Computed values

Within r2SCAN meta-GGA, LaYMg (Cmcm) is found to have an interband ε_2 at 0.5 eV of 68, an interband ε_2 at 0.75 eV of 63, an interband ε_2 at 1 eV of 41, an interband ε_2 at 1.25 eV of 30, an interband ε_2 at 1.5 eV of 23 and an interband ε_2 at 2 eV of 20.
the tetragonal O6PtTeZn(1 0 0) surface (P42nm) was studied in r2SCAN meta-GGA, where its surface energy per unit area equals 1.47 J m⁻².